{"formula": "Y4Rh9Ge5", "sg": "R-3m", "xc": "DFT-r2SCAN", "elastic constant (C11) [GPa]": 277, "elastic constant (C12) [GPa]": 89.7, "elastic constant (C13) [GPa]": 113, "elastic constant (C33) [GPa]": 313, "elastic constant (C44) [GPa]": 63.9, "elastic constant (C14) [GPa]": 7.5}
{"formula": "La3Ir2Si4", "sg": "C2/m", "xc": "DFT-r2SCAN", "electrons per atom (filled shells, Si 3p)": 2.7, "band centre from the Fermi level (filled shells, Si 3p) [eV]": -3.22}
{"formula": "Fe5Ni6Pd", "sg": "Cmmm", "xc": "DFT-r2SCAN", "log moment slope with log volume": 0.61, "hydrostatic bulk modulus [GPa]": 189}
{"formula": "Ta3N5", "sg": "Cmcm", "case": "As on Ta's site, site 8f at 0 0.13 0.56, in equilibrium with the phases into which the crystal would decompose", "xc": "r2SCAN with HSE06 band edges", "remark": "further charges may be stable", "formation energy with Fermi level in mid gap [eV]": 4.13}
{"formula": "half-Heusler TaCoSn", "case": "119Sn Mössbauer spectrum", "xc": "DFT-r2SCAN", "isomer shift against CaSnO3 or SnO2 (Sn) [mm/s]": 1.37, "quadrupole splitting (Sn) [mm/s]": 0.00}
{"formula": "Y8CoAl3", "sg": "P63mc", "xc": "DFT-r2SCAN", "largest spin moment within a sphere [μB]": 1.12, "best other order less best altermagnet [meV per magnetic atom]": -6.3}
{"formula": "C12H10Cu2N4O8", "sg": "P2_1/c", "xc": "r2SCAN+rVV10", "electrons per atom (filled shells, N 2p)": 3.4, "band centre from the valence band top (filled shells, N 2p) [eV]": -5.39, "electrons per atom (filled shells, H 1s)": 0.7, "band centre from the valence band top (filled shells, H 1s) [eV]": -6.35}
{"formula": "InAl4PAs4", "sg": "R3m", "xc": "GFN1-xTB (tight binding)", "volume [Å³/atom]": 23}